Calculated properties

| crystal | space group | method | cell volume [Å³] | number of formula units Z |
|---|---|---|---|---|
| Hg4S2SeTe | Cm | HSE06 hybrid DFT | 464.9 | 2 |